Simulation summary

Task: estimate the r²SCAN result for Ca1 La1 Ru1 Sc3 Sn2 (P4/mmm).
Answer: total magnetic moment 0.00 μB/formula unit

Task: estimate the MGGAC result for F6 Mn1 Ti1 (Fm-3m) (remark: other calculations of this phase find no net moment).
Answer: total magnetic moment per formula unit 5.00 μB

Q: What does r²SCAN give for Ge2 La1 S8 Sc8 (P2/m)?
A: The net moment per formula unit is 0.00 μB.

Task: estimate the PBE+U result for Sr3MnO5 (I4/mcm).
Answer: total spin moment 0.00 μB/formula unit